Computed values

## Pt2RhS4 [Imma]
DFT-r2SCAN results
partial DOS of Pt 5d states at EF per eV and Pt atom: 0.57
partial DOS of Rh 4d states at EF per eV and Rh atom: 0.46
partial DOS of S 3p states at EF per eV and S atom: 0.44

## Ca2Rh4SnSb3 [P-4m2]
DFT-r2SCAN results
partial DOS of Ca 3d states at EF per eV and Ca atom: 0.34
partial DOS of Rh 4d states at EF per eV and Rh atom: 0.56
partial DOS of Sn 5s states at EF per eV and Sn atom: 0.039
partial DOS of Sn 5p states at EF per eV and Sn atom: 0.33
partial DOS of Sb 5s states at EF per eV and Sb atom: 0.026
partial DOS of Sb 5p states at EF per eV and Sb atom: 0.39

## Rb2GaTe3O12 [R-3m]
DFT-r2SCAN results
partial DOS of Ga 4s states at EF per eV and Ga atom: 0.00
partial DOS of Ga 4p states at EF per eV and Ga atom: 0.012
partial DOS of Te 5s states at EF per eV and Te atom: 0.001
partial DOS of Te 5p states at EF per eV and Te atom: 0.010
partial DOS of O 2p states at EF per eV and O atom: 0.48

## Ta2As [Pnnm]
DFT-r2SCAN results
partial DOS of Ta 5d states at EF per eV and Ta atom: 0.53
partial DOS of As 4s states at EF per eV and As atom: 0.013
partial DOS of As 4p states at EF per eV and As atom: 0.078

## ZrMn12 [C2]
DFT-r2SCAN results
partial DOS of Zr 4d states at EF per eV and Zr atom: 0.64
partial DOS of Mn 3d states at EF per eV and Mn atom: 0.43

## Ce5AmN6 [C2/m]
DFT-r2SCAN results
partial DOS of Ce 5d states at EF per eV and Ce atom: 0.21
partial DOS of Ce 4f states at EF per eV and Ce atom: 1.49
partial DOS of Am 6d states at EF per eV and Am atom: 0.27
partial DOS of Am 5f states at EF per eV and Am atom: 1.32
partial DOS of N 2p states at EF per eV and N atom: 0.041

## Pd4In3Ga [P4/mmm]
DFT-r2SCAN results
partial DOS of Pd 4d states at EF per eV and Pd atom: 0.22
partial DOS of In 5s states at EF per eV and In atom: 0.11
partial DOS of In 5p states at EF per eV and In atom: 0.29
partial DOS of Ga 4s states at EF per eV and Ga atom: 0.17
partial DOS of Ga 4p states at EF per eV and Ga atom: 0.28

## Pd2AuAl2 [P4/mbm]
DFT-r2SCAN results
partial DOS of Pd 4d states at EF per eV and Pd atom: 0.19
partial DOS of Au 5d states at EF per eV and Au atom: 0.11
partial DOS of Al 3p states at EF per eV and Al atom: 0.33

## BaPd2P [Cmmm]
DFT-r2SCAN results
partial DOS of Ba 5d states at EF per eV and Ba atom: 0.22
partial DOS of Pd 4d states at EF per eV and Pd atom: 0.17
partial DOS of P 3p states at EF per eV and P atom: 0.27

## Ca2YGaO [P4/mmm]
DFT-r2SCAN results
partial DOS of Ca 3d states at EF per eV and Ca atom: 0.092
partial DOS of Y 4d states at EF per eV and Y atom: 0.17
partial DOS of Ga 4s states at EF per eV and Ga atom: 0.002
partial DOS of Ga 4p states at EF per eV and Ga atom: 0.050
partial DOS of O 2p states at EF per eV and O atom: 0.001

## La2RhAgIn [P2_1/m]
DFT-r2SCAN results
partial DOS of La 5d states at EF per eV and La atom: 0.84
partial DOS of La 4f states at EF per eV and La atom: 0.089
partial DOS of Rh 4d states at EF per eV and Rh atom: 0.26
partial DOS of Ag 4d states at EF per eV and Ag atom: 0.045
partial DOS of In 5s states at EF per eV and In atom: 0.050
partial DOS of In 5p states at EF per eV and In atom: 0.61

## NiCo2Te4 [C2/m]
DFT-r2SCAN results
partial DOS of Ni 3d states at EF per eV and Ni atom: 0.58
partial DOS of Co 3d states at EF per eV and Co atom: 0.39
partial DOS of Te 5s states at EF per eV and Te atom: 0.019
partial DOS of Te 5p states at EF per eV and Te atom: 0.25

## NiIrAu [P4/nmm]
DFT-r2SCAN results
partial DOS of Ni 3d states at EF per eV and Ni atom: 1.05
partial DOS of Ir 5d states at EF per eV and Ir atom: 0.87
partial DOS of Au 5d states at EF per eV and Au atom: 0.11

## Mg14AlSn [Amm2]
DFT-r2SCAN results
partial DOS of Al 3p states at EF per eV and Al atom: 0.38
partial DOS of Sn 5s states at EF per eV and Sn atom: 0.045
partial DOS of Sn 5p states at EF per eV and Sn atom: 0.52

## Ba2Au6GaBi [C2/m]
DFT-r2SCAN results
partial DOS of Ba 5d states at EF per eV and Ba atom: 0.53
partial DOS of Au 5d states at EF per eV and Au atom: 0.10
partial DOS of Ga 4s states at EF per eV and Ga atom: 0.12
partial DOS of Ga 4p states at EF per eV and Ga atom: 0.59
partial DOS of Bi 6s states at EF per eV and Bi atom: 0.027
partial DOS of Bi 6p states at EF per eV and Bi atom: 0.57

## Ni2FeSnO6 [R3]
r²SCAN+U results
partial DOS of Ni 3d states at EF per eV and Ni atom: 0.27
partial DOS of Fe 3d states at EF per eV and Fe atom: 0.072
partial DOS of Sn 5s states at EF per eV and Sn atom: 0.001
partial DOS of Sn 5p states at EF per eV and Sn atom: 0.009
partial DOS of O 2p states at EF per eV and O atom: 0.20